DFT-HSE06 predicts that MgZnNI in Pnma, #62 has a computed least direct gap of 3.64 eV, a computed band gap with spin-orbit coupling of 3.45 eV and a computed least direct gap with spin-orbit coupling of 3.53 eV.
r²SCAN shifted to the HSE06 gap gives wurtz-stannite Cu2FeSiS4 a refractive index at long wavelengths of 2.55, an electronic permittivity of 6.48, a refractive index at 589 nm of 2.75, a birefringence at long wavelengths of 0.094, a birefringence at 589 nm of 0.144 and an onset of direct absorption at 1 per μm of 2.61 eV.
r²SCAN+U predicts that K2CoPt2O6 in C2/m, #12 has a mean electron effective mass of 1.80 m_e.
DFT-r2SCAN gives the (100) surface of Ca3Pt4Si4 in Immm, #71 (top layer Ca3Pt4Si4, then Ca3Pt4Si4) an outer atoms move out from slab middle (Pt) of -0.23 Å.